DFT (r2SCAN) gives ruthenium aluminum germanide (Ru₄Al₃Ge₃) (Cmmm, No. 65) a volume of the unit cell (Z = 2) of 276.0 Å³.

DFT (PBEsol) predicts that In₃Al₃AsSb₅ (Pm, No. 6) has a volume of the unit cell (12 atoms) of 368.0 Å³.